Computed values

Formula & Symmetry & Theory & Result \\
\hline
orthorhombic Nb₂HgZn₂Al₂Si₂ & Cmcm & r2SCAN & conventional cell volume (Z = 16) 2337 Å³ \\
orthorhombic YSc₃AlInN₆ & Pmm2 & SevenNet-l3i5 (machine-learned potential) & conventional cell volume (12 atoms) 143.9 Å³; volume per atom 11.99 Å³ \\
rhombohedral Cd₂SnGeO₆ & R3 & MACE-MPA-0 (machine-learned potential) & conventional cell volume (hexagonal axes, 30 atoms) 352.9 Å³ \\
tetragonal AgNi₂AlO₄ & I4̄2m & BEEF-vdW & conventional cell volume 196.0 Å³; number of formula units Z 2 \\
monoclinic Ti₇NiSi₈ & Pm & MACE-MPA-0 (machine-learned potential) & conventional cell volume (16 atoms) 231.0 Å³ \\
tetragonal TaWC₂ & P4/mmm & PBEsol & conventional cell volume (4 atoms) 42.43 Å³ \\
cubic IrIn₆Sn₂O₈ & Fm3̄m & SevenNet-0 (machine-learned potential) & conventional cell volume 1134 Å³; number of atoms in the cell 68 \\
monoclinic BaPbHf₂O₆ & Cm & HSE06 & conventional cell volume 317.6 Å³; number of atoms in the cell 20 \\
CdV2P4O14 & P-1 & PBE & conventional cell volume 260.3 Å³; number of formula units Z 1 \\
Mg2PbO4 & Fd-3m & PBEsol+U & conventional cell volume (Z = 8) 667.9 Å³; volume per atom 11.93 Å³ \\
Sc2SSe2 & Immm & r2SCAN & conventional cell volume (Z = 2) 232.8 Å³ \\
monoclinic ScInCl₄Br₂ & C2 & rVV10 & conventional cell volume (16 atoms) 447.8 Å³; volume per atom 27.98 Å³ \\
Ti3Co3Si2Ge & P-6 & LDA & conventional cell volume (Z = 1) 112.7 Å³ \\
SrLa2Hg3 & P4/mmm & LDA & conventional cell volume 168.1 Å³; number of atoms in the cell 6 \\
NaGaO2 & I-42d & SevenNet-0 (machine-learned potential) & conventional cell volume (Z = 4) 216.7 Å³; volume per atom 13.55 Å³ \\
HfSi2N4 & P21/m & PET-OMat-S (machine-learned potential) & conventional cell volume 174.5 Å³; number of formula units Z 2 \\